PBEsol predicts that Ta₃Mo₃C₄ [P4mm] has a conventional cell volume (Z = 1) of 120.0 Å³ and a volume per atom of 12.00 Å³.

PET-OMat (a learned potential that was trained on PBE), at its own relaxed structure and not DFT's predicts that antifluorite Li₂Te [Fm3̄m] has a conventional cell volume (Z = 4) of 276.1 Å³.

r2SCAN+rVV10 predicts that C44H32O2P2 [C2] has a conventional cell volume (Z = 2) of 1637 Å³.

PBE gives ZrNb2Ga9 [C2/m] a conventional cell volume of 400.8 Å³ and a number of atoms in the cell of 24.

r²SCAN predicts that OsPtAl2 [P4/mmm] has a conventional cell volume (4 atoms) of 54.84 Å³.

r²SCAN predicts that wurtzite ZnS [P6₃mc] has a conventional cell volume (4 atoms) of 78.36 Å³.

r²SCAN predicts that KRb3In4Pb2Sn2 [I4mm] has a conventional cell volume of 866.0 Å³ and a number of atoms in the cell of 24.

LDA gives HfPdNiAl [F4̄3m] a conventional cell volume of 232.6 Å³ and a number of formula units Z of 4.

PBEsol gives AuCuNiSn [F4̄3m] a conventional cell volume (Z = 4) of 241.2 Å³ and a volume per atom of 15.08 Å³.

PET-MAD-S 1.6 (machine-learned potential) predicts that Hf₂NbZr₃GeSi₂ [Amm2] has a conventional cell volume (Z = 2) of 343.8 Å³ and a volume per atom of 19.10 Å³.